Computed values

NaSn2SbBr8 (P2/m)
functional: r2SCAN+rVV10
cell volume V (Z = 1): 397.2 Å³

CaHfO (Cm)
functional: r2SCAN meta-GGA
cell volume V (156 atoms): 2669 Å³